## BiSnBS4 (P21)
r2SCAN + SOC results
undoped Seebeck coefficient with scattering by density of states (900 K): 619 μV/K

## Hg2Cd2ZnSe5 (I-4m2)
HSE06 + SOC results
undoped Seebeck coefficient with scattering by density of states (600 K): -558 μV/K
undoped Seebeck coefficient with scattering by density of states (900 K): -362 μV/K

## AgMnO4 (P21/c)
HSE06 + SOC results
undoped Seebeck coefficient with scattering by density of states (900 K): 386 μV/K

## ZnGa2Te3Se (P1)
HSE06 + SOC results
undoped Seebeck coefficient with scattering by density of states (900 K): -718 μV/K